Calculated properties

NbW3S7Se [No. 156] / GFN1-xTB (tight binding) / volume of the unit cell: 204.8 Å³ / number of atoms in the cell: 12
Cr2GeTe3 [No. 11] / r2SCAN+rVV10 / conventional cell volume: 607.7 Å³ / number of atoms in the cell: 24
AlP [P-6m2] / DFT (PBE) / volume of the conventional unit cell (2 atoms): 33.75 Å³
HfW2NbC4 [Pmm2] / SCAN / unit cell volume: 89.43 Å³ / number of atoms in the cell: 8
Rb4CaZn3F12 [Im-3m] / DFT (r2SCAN) / unit cell volume (40 atoms): 588.4 Å³ / volume per atom: 14.71 Å³
BaNiSn3 [I4mm] / DFT (PBE) / volume of the conventional unit cell: 262.1 Å³ / number of formula units Z: 2
MgAg4Au4 [No. 139] / DFT (r2SCAN) / unit cell volume: 312.5 Å³ / number of formula units Z: 2
L12 ErPt3 / optB88-vdW / unit cell volume (4 atoms): 68.96 Å³
YAgS2 [No. 113] / hybrid DFT (HSE06) / unit-cell volume: 175.4 Å³ / number of formula units Z: 2
Ba2La2Cu2Ti2O11 [No. 123] / DFT (r2SCAN) / conventional cell volume: 245.1 Å³ / number of atoms in the cell: 19
Ba2CoO4 [No. 62] / DFT (r2SCAN) / unit cell volume: 470.1 Å³ / number of atoms in the cell: 28
Ba2Mn2NiSb4 [P4mm] / DFT (r2SCAN) / volume of the conventional unit cell (Z = 1): 245.6 Å³ / volume per atom: 27.29 Å³